PBE run on GaAlAsSb in R3m finished: unit cell volume (hexagonal axes) = 324.5 Å³, number of formula units Z = 3
r2SCAN+rVV10 run on MoHS in P21/m finished: unit cell volume = 86.46 Å³, number of formula units Z = 2
r2SCAN+rVV10 run on Cs2RuCl6 in I4/mmm finished: unit cell volume = 518.8 Å³, number of formula units Z = 2
r2SCAN run on orthorhombic Pb2 S1 Sn1 Te2 in Imm2 finished: unit cell volume (Z = 2) = 377.6 Å³, volume per atom = 31.46 Å³